When N6 Na3 Np1 Pa2 (space group No. 12) is calculated with r²SCAN, the mean Bader basin volume (Na) is 9.2 Å³, the mean Bader basin volume (Pa) is 17.5 Å³, the mean Bader basin volume (Np) is 16.8 Å³ and the mean Bader basin volume (N) is 17.5 Å³.